At the r²SCAN level, Pr₃Os (space group Pnma) (remark: 4f levels left out) shows a convex hull distance ΔE_hull of 6 meV per atom, an electronic density of states at the Fermi level N(E_F) of 0.93 per eV per atom, a band value of the electronic specific heat coefficient of 8.72 mJ/(mol K²), a calculated density of 8.36 g cm⁻³ and a formation enthalpy with spin-orbit coupling of -0.097 eV/atom.
According to r²SCAN, Ti6RhAl2 (space group P-62m) has a convex hull distance ΔE_hull of 67 meV per atom, a cohesive energy (E_coh) of 4.92 eV/atom, an electronic density of states at the Fermi level N(E_F) of 0.90 per eV per atom, a band value of the electronic specific heat coefficient of 18.99 mJ/(mol K²) and a calculated density of 4.92 g cm⁻³.
At the r²SCAN level, LaMnNiP₂ (space group I4̄m2) shows a convex hull distance ΔE_hull of 72 meV per atom, a cohesive energy (E_coh) of 4.76 eV/atom, an electronic density of states at the Fermi level N(E_F) of 0.33 per eV per atom, a band value of the electronic specific heat coefficient of 3.90 mJ/(mol K²) and a calculated density of 6.07 g cm⁻³.
At the r²SCAN level, LaRuIn₂ (space group Cmcm) shows a convex hull distance ΔE_hull of 0.0 meV per atom, a cohesive energy (E_coh) of 4.28 eV/atom, an electronic density of states at the Fermi level N(E_F) of 0.40 per eV per atom, a band value of the electronic specific heat coefficient of 3.80 mJ/(mol K²) and a calculated density of 8.39 g cm⁻³.